First-principles data

We ran r2SCAN meta-GGA on layered LiRhO2 [R-3m] and found that its vibrational free energy (50 K) is 67 meV/atom, its vibrational free energy (100 K) is 66 meV/atom, its vibrational free energy (200 K) is 59 meV/atom, its vibrational free energy (298 K) is 45 meV/atom, its vibrational free energy (600 K) is -34 meV/atom and its vibrational free energy (1000 K) is -195 meV/atom. When rhombohedral KClF6 [No. 148] is calculated with r2SCAN meta-GGA, the vibrational free energy (50 K) is 45 meV/atom, the vibrational free energy (100 K) is 42 meV/atom, the vibrational free energy (200 K) is 25 meV/atom, the vibrational free energy (298 K) is -2 meV/atom, the vibrational free energy (600 K) is -122 meV/atom and the vibrational free energy (1000 K) is -340 meV/atom. When orthorhombic cobalt nickel silicide CoNiSi [No. 62] is calculated with r2SCAN meta-GGA, the vibrational free energy (50 K) is 46 meV/atom, the vibrational free energy (100 K) is 45 meV/atom, the vibrational free energy (200 K) is 34 meV/atom, the vibrational free energy (298 K) is 13 meV/atom, the vibrational free energy (600 K) is -90 meV/atom and the vibrational free energy (1000 K) is -284 meV/atom. We ran r2SCAN meta-GGA on PdTiTeO6 [P-31c] and found that its vibrational free energy (50 K) is 71 meV/atom, its vibrational free energy (100 K) is 70 meV/atom, its vibrational free energy (200 K) is 62 meV/atom, its vibrational free energy (298 K) is 47 meV/atom, its vibrational free energy (600 K) is -34 meV/atom and its vibrational free energy (1000 K) is -195 meV/atom. When cubic tin selenide SnSe2 [No. 227] is calculated with r2SCAN+rVV10, the vibrational free energy (50 K) is 25 meV/atom, the vibrational free energy (100 K) is 20 meV/atom, the vibrational free energy (200 K) is -4 meV/atom, the vibrational free energy (298 K) is -38 meV/atom, the vibrational free energy (600 K) is -188 meV/atom and the vibrational free energy (1000 K) is -446 meV/atom. When PtS2O6F2 [P-3] is calculated with r2SCAN+rVV10, the vibrational free energy (50 K) is 87 meV/atom, the vibrational free energy (100 K) is 84 meV/atom, the vibrational free energy (200 K) is 72 meV/atom, the vibrational free energy (298 K) is 53 meV/atom, the vibrational free energy (600 K) is -36 meV/atom and the vibrational free energy (1000 K) is -207 meV/atom. We ran r2SCAN meta-GGA on AgGaO2 [I-42d] and found that its vibrational free energy (50 K) is 55 meV/atom, its vibrational free energy (100 K) is 51 meV/atom, its vibrational free energy (200 K) is 34 meV/atom, its vibrational free energy (298 K) is 9 meV/atom, its vibrational free energy (600 K) is -106 meV/atom and its vibrational free energy (1000 K) is -314 meV/atom. We ran r2SCAN meta-GGA on triclinic ordered Ga1.75Al0.25O3 [No. 2] and found that its vibrational free energy (50 K) is 75 meV/atom, its vibrational free energy (100 K) is 75 meV/atom, its vibrational free energy (200 K) is 68 meV/atom, its vibrational free energy (298 K) is 54 meV/atom, its vibrational free energy (600 K) is -21 meV/atom and its vibrational free energy (1000 K) is -175 meV/atom.